Computed values

When the Cu vacancy (V_{Cu}) in ScCuSb₂S₅ in Cmc2₁ is calculated with DFT-HSE06, the (−/0) charge transition level above the VBM is 0.03 eV and the (−/0) charge transition level below the CBM is 1.55 eV. When electrons trapped by the film itself in amorphous O-Ga (40 at.% Ga, balance O) (mean over sites) is calculated with DFT-HSE06 (remark: this method failed its lab check; a learned potential made the glass; only 1 of 6 sites gave a value), the effective U for charge state -1 is -1.99 eV.